DFT results

We ran DFT (r2SCAN) on a Si substitutional on N (next to 3 Ga and 3 Y) in GaSc<sub>2</sub>Y<sub>2</sub>N<sub>5</sub> (R3m) (1 out of 15) and found that its unit-cell parameter a is 3.335 Å, its c is 40.51 Å, its avg. dopant–NN distance (6 neighbors) is 2.430 Å and its relative change in volume per atom is 5.756 %.

As measured, IrAs3 (Im-3) has a = 8.467 Å (skutterudite, 298 K). When IrAs3 (Im-3) is calculated with DFT (PBE), the unit-cell parameter a is 8.584 Å.